First-principles data

According to DFT (r2SCAN), Ce6Pd6P17 (I-43m) has a D(EF) of 0.25 per eV per atom.